Simulation summary

## TiSi2O6 (space group No. 21)
LDA results
unit cell volume: 275.0 Å³
number of formula units Z: 2